Simulation summary

Crystal; Symmetry; Case; Theory; Result
NaBi3O4Br2; #38; (110) slab, film 7.8 angstroms in thickness; r2SCAN+D4; surface ionization potential (IP) 5.64 eV
Cu2CdGeTe3Se; #121; random alloy; DFT-HSE06; gap from the valence-band maximum to the conduction-band edge at zone-boundary k = (0.5, 0.5, 0) 0.80 eV
C10H8N2O; #2; -; r2SCAN+rVV10; calculated direct band gap 2.58 eV
ScCuAuIn; #216; -; DFT-r2SCAN; "ε_2^inter(0.5 eV) 13; ε_2^inter(0.75 eV) 17; ε_2^inter(1 eV) 17; ε_2^inter(1.25 eV) 34; ε_2^inter(1.5 eV) 28; ε_2^inter(2 eV) 16"
NaPbSb; #216; -; DFT-PBEsol; minimum optical phonon frequency ω_min at the Γ point (imaginary modes negative) 93.30 cm⁻¹
K2Ca2BiAs; #99; -0.75% isotropic strain within the (001) plane; DFT (LDA); "elastic strain energy 0.437 meV per atom; mean biaxial stress (tension positive) -0.272 GPa"
Ti2NbBi; P4/mmm; -; DFT-HSE06; minimum optical phonon frequency ω_min at the Γ point (imaginary modes negative) 119.2 cm⁻¹
ordered Sn0.5Ge0.5Te; #160; Ge_Sn center; r2SCAN+rVV10 with HSE06 band edges; "transition level (0/−2) above E_v 0.23 eV; transition level (0/−2) below E_c 0.05 eV"